r2SCAN+rVV10 predicts that Nd7NiBr12 (R-3) has a unit cell volume (hexagonal axes) of 1964 Å³, a number of formula units Z of 3 and a volume per atom of 32.73 Å³. TM gives LaAuO3 (Ama2) a volume of the unit cell (Z = 4) of 299.2 Å³ and a volume per atom of 14.96 Å³. r2SCANh gives Ca32Ti7NbN32 (P1) a unit cell volume (Z = 1) of 1133 Å³ and a volume per atom of 15.73 Å³. SevenNet-l3i5 (machine-learned potential) gives Ca3Ni2O6 (I4/mmm) a conventional cell volume of 273.2 Å³, a number of atoms in the cell of 22 and a volume per atom of 12.42 Å³. DFT-r2SCAN predicts that Ba2NpO3N (Immm) has a volume of the unit cell of 256.1 Å³ and a number of formula units Z of 2. DFT-PBEsol predicts that MgCd2S3 (P3m1) has a cell volume V (6 atoms) of 144.2 Å³ and a volume per atom of 24.03 Å³. PET-OMat-S (machine-learned potential) gives ordered W0.5Mo0.5O3 (P4mm) a unit cell volume (8 atoms) of 114.4 Å³. DFT-PBE predicts that CrN (P-6m2) has a cell volume (Z = 1) of 16.16 Å³. DFT-HSE06 gives BeZn2Te3 (P3m1) a unit cell volume of 160.4 Å³ and a number of formula units Z of 1. DFT-r2SCAN predicts that TlCr3V2S8 (Cm) has a cell volume V of 518.3 Å³, a number of formula units Z of 2 and a volume per atom of 18.51 Å³. EAM (force field) predicts that Au has a unit-cell volume of 67.92 Å³ and a number of atoms in the cell of 4. r2SCAN+D3(BJ)-ATM predicts that Mg3Cd2ZnSe6 (P3m1) has a cell volume V (12 atoms) of 314.5 Å³. r2SCAN+rVV10 predicts that NbFeNiSi2 (I-4m2) has a cell volume V (Z = 2) of 126.6 Å³. DFT-r2SCAN gives Cu3Sn (P63/mmc) a unit cell volume of 112.4 Å³ and a number of atoms in the cell of 8. PET-OMat-S (machine-learned potential) predicts that K2AgAuZrS4 (C222) has a volume of the unit cell (18 atoms) of 485.6 Å³ and a volume per atom of 26.98 Å³. vdW-DF3-opt2 gives Cu2V2Se3S3 (Pm) a cell volume (10 atoms) of 177.2 Å³. DFT-r2SCAN gives Ti3Co5 (Cmmm) a volume of the unit cell (Z = 2) of 201.4 Å³. PET-OMat-S (machine-learned potential) predicts that Sc2MnGe2 (P4/mbm) (remark: not the ground state) has a conventional cell volume of 176.0 Å³, a number of formula units Z of 2 and a volume per atom of 17.60 Å³. DFT-PBEsol gives Y2ZnAl (Amm2) a unit cell volume of 185.4 Å³ and a number of formula units Z of 2. DFT-HSE06 gives pyrite-type RhSe2 a volume of the conventional unit cell (12 atoms) of 219.0 Å³. DFT-PBEsol predicts that L21 MnCo2Ge has a cell volume V (16 atoms) of 180.6 Å³. SevenNet-l3i5 (machine-learned potential) gives HfZr2Ti2N5 (I4mm) a unit-cell volume (20 atoms) of 224.4 Å³ and a volume per atom of 11.22 Å³. DFT-PBEsol gives Co2Pd (Immm) a unit cell volume (6 atoms) of 71.65 Å³ and a volume per atom of 11.94 Å³. DFT-PBEsol predicts that Mg3TaSe4 (Cmmm) has a conventional cell volume (Z = 2) of 311.7 Å³.